compound  space group  method  remark  result
VPtSSe₃  P3m1, trigonal  PBE+D3(BJ)  -  conventional cell volume (Z = 1) 116.3 Å³
SnBr2  Pnma  vdW-DF-C09  -  conventional cell volume (12 atoms) 352.5 Å³; volume per atom 29.37 Å³
zinc-blende BeS  -  MS2  -  conventional cell volume (8 atoms) 113.7 Å³
InGaAl₂Se₆  Cm, monoclinic  PET-MAD-S 1.6+D3(BJ) (machine-learned potential)  -  conventional cell volume 544.2 Å³; number of formula units Z 2
SiGe₇  Pmm2, orthorhombic  GFN1-xTB (tight binding)  -  conventional cell volume 192.3 Å³; number of atoms in the cell 8
Y4Si5Ge  C2/m  PET-MAD-S 1.6 (machine-learned potential)  -  conventional cell volume 410.9 Å³; number of formula units Z 2
InB₄PSb₃As  P1, triclinic  PBEsol  -  conventional cell volume 177.9 Å³; number of formula units Z 1
wurtzite AlSb  P63mc  RPBE  -  conventional cell volume (4 atoms) 123.7 Å³; volume per atom 30.92 Å³
MoSi  P6̄m2, hexagonal  PBEsol  -  conventional cell volume (2 atoms) 29.08 Å³; volume per atom 14.54 Å³
CaAgSi3  I4mm  r²SCAN  -  conventional cell volume (10 atoms) 187.1 Å³
MnCoSn  Cmcm, orthorhombic  HSE06  doubtful: it relaxed to a cell whose proportions differ from the given one's by over 8%  conventional cell volume 203.7 Å³; number of formula units Z 4
CuF3  C2/m  rVV10  -  conventional cell volume (Z = 4) 200.7 Å³
Y₂Sc₂In₂O  I4/mmm, tetragonal  PBEsol  doubtful: it relaxed to a cell whose proportions differ from the given one's by over 8%  conventional cell volume (Z = 2) 303.5 Å³
Ba2C6O  P-3m1  r²SCAN  -  conventional cell volume (Z = 1) 129.2 Å³
WTeO6  P4/mmm  r²SCAN  -  conventional cell volume (8 atoms) 107.8 Å³
CaGe₂As₂  R3̄m, rhombohedral  rVV10  -  conventional cell volume (hexagonal axes, 15 atoms) 358.9 Å³
ScTiFe4  F-43m  optB88-vdW  doubtful  conventional cell volume (Z = 4) 317.0 Å³
ZrRuFeSn  F-43m  r2SCAN+rVV10  -  conventional cell volume 251.8 Å³; number of atoms in the cell 16; volume per atom 15.73 Å³
BaCuTeO₆  P3̄1m, trigonal  MACE-MPA-0 (machine-learned potential)  -  conventional cell volume (Z = 2) 290.6 Å³
Li₂TlCu₂Te₃  P4̄m2, tetragonal  r²SCAN  -  conventional cell volume 192.2 Å³; number of formula units Z 1
TiNbCN  R3m, rhombohedral  LDA  -  conventional cell volume (hexagonal axes, 12 atoms) 120.4 Å³; volume per atom 10.04 Å³
cubic perovskite RbBeF₃  -  PBE  -  conventional cell volume 57.45 Å³; number of atoms in the cell 5
Ag₂O(SO₄)  C2/m, monoclinic  r²SCAN  -  conventional cell volume 469.1 Å³; number of atoms in the cell 32; volume per atom 14.66 Å³
Mn23B6  Fm-3m  r²SCAN  -  conventional cell volume 1305 Å³; number of atoms in the cell 116; volume per atom 11.25 Å³